MnPd₆Al (P4/mmm) | r²SCAN | unscreened plasma energy of free electrons 5.26 eV | plasmonic quality −ε1/ε2 at 633 nm 0.05 | sunlight absorbed by an opaque piece 36 % | daylight through a 10 nm film 18 % | width of hyperbolic range 0.00 eV | mean interband ε2 from 800 to 2500 nm 34
Cr₄MgGa (P4/nmm), on the lattice of Cr4AlGa | r²SCAN (remark: doubtful: the cells may be in different spin or electronic states, so their differences needn't come from the stated change) | elastic constant C33 264.4 GPa | elastic constant C44 127.5 GPa
In3BiTe (P21/m) | r2SCAN+rVV10 | reflectance (450 nm) 57 % | reflectance (550 nm) 59 % | reflectance (633 nm) 59 % | reflectance (650 nm) 60 %
NaTi₅Se₈ (C2/m), (1 0 0) slab, top layer Se, then Ti | r²SCAN | outer atoms move out from slab middle (Se) 0.09 Å
ScAsSe3 (P21/m) | r²SCAN | mean distance from the As site to its 6 nearest neighbours 2.741 Å
FrLa(CO₃)₂ (C2/c) | r²SCAN | hole mass (at 13° from the normal to the ab plane) 2.4 m_e | hole mass (at 13° from a) 12 m_e | hole mass (along b) 16 m_e
Ca₂ScNi₃As₄ (P4̄m2) | r²SCAN | states at the Fermi level per eV per atom of its element (Ca 3d) 0.12 | states at the Fermi level per eV per atom of its element (Sc 3d) 0.49 | states at the Fermi level per eV per atom of its element (Ni 3d) 0.70 | states at the Fermi level per eV per atom of its element (As 4s) 0.029 | states at the Fermi level per eV per atom of its element (As 4p) 0.27
La₂GaN₃ (C2/c), carbon atom occupying a nitrogen lattice site (CN), site 4e at 0 0.99 0.25 | r2SCAN with HSE06 band edges | zero phonon line (electron capture at charge 0) 1.58 eV | relaxation energy (electron capture at charge 0) 0.45 eV | mean phonon energy (electron capture at charge 0) 49 meV | lower bound on the Huang Rhys factor (electron capture at charge 0) 9.1 | classical barrier to nonradiative capture (electron capture at charge 0) 0.72 eV | emission peak if radiative (electron capture at charge 0) 1.14 eV
Li₂RuCdH₆ (Cm) | r²SCAN | energy above hull 15 meV/atom | cohesive energy 2.73 eV/atom | density 2.89 g/cm³
InGaZnO4 (P2/m), Mg on Zn's site next to Zn on Ga's site, an ordered alloy | HSE | binding energy (positive if they attract) (Fermi level at the valence band's top) -0.01 eV | binding energy (positive if they attract) (Fermi level at mid-gap) 0.04 eV | binding energy (positive if they attract) (Fermi level at the conduction band's bottom) 0.04 eV | binding energy (positive if they attract) (between neutral defects) 0.04 eV
interface of AlAs₀.₈₁₂₅P₀.₁₈₇₅ with Al₀.₄₃₇₅Ga₀.₅₆₂₅As (substrate: GaAs(110)) | HSE06+SOC | electron barrier from the first layer into the second 0.346 eV | hole barrier from the first layer into the second -0.411 eV | calculated first layer's gap 1.986 eV | calculated second layer's gap 1.921 eV
ScInAl₂N₄ (R3̄m), -3.6% biaxial strain in the (0001) plane, other dimensions held | v2-sregTM | calculated band gap 1.39 eV
CaBi₄S₇ (Cm) | r2SCAN+rVV10 | density 5.94 g/cm³ | energy above competing phases 24 meV/atom | cohesive energy 3.60 eV/atom
LuGa₇(BF₄)₈ (I4̄2m) | r²SCAN | volume 17.5 Å³ per atom
Si₅CGe₄ (I4̄m2), at 12 GPa | r²SCAN (remark: without LO-TO splitting) | highest zone-center phonon frequency 601 cm⁻¹
CdSnPAs (I2₁2₁2₁) | HSE | calculated band gap 0.73 eV
LiCeClF4 (C2/m) | r²SCAN | volume 17.2 Å³ per atom
ZrInGa₂ (P4/mmm) | r²SCAN | width of hyperbolic range 0.00 eV | mean interband ε2 from 800 to 2500 nm 34
La₆RuIn₂ (P6̄2m) | r²SCAN | site moments (In) -0.05 μB
BaMg₂Ag₄ (I4/mmm), neutral hydrogen in an interstitial position (Hᵢ), 28-atom cell | AM05 | density of states within about 0.4 eV of the Fermi level 0.379 states/eV per atom
Na₂PtS₂ (Cmc2₁) | r²SCAN | bulk modulus 45 GPa
Nd₄N₂Te₃ (Pnma), at 600 K | r2SCAN+rVV10 | lattice thermal conductivity 0.75 W/(m K) | isotopically pure lattice thermal conductivity 0.76 W/(m K) | lattice thermal conductivity in 100 nm grains 0.69 W/(m K) | lattice thermal diffusivity 0.51 mm²/s | isochoric heat capacity 1.48 MJ/(m³ K) | heat capacity weighted anharmonic linewidth percent of frequency 3.9
Be2SeTe (I-42d) | GGA-PBEsol (remark: without LO-TO splitting) | highest zone-center phonon frequency 572 cm⁻¹
Ba₂MgMoO₆ (Fm3̄m), dysprosium atom occupying a barium lattice site (DyBa) | r2SCAN with HSE06 band edges (remark: further charges may be stable; 4f levels left out) | transition level above valence band (+1/0) 2.70 eV | transition level below conduction band (+1/0) 0.76 eV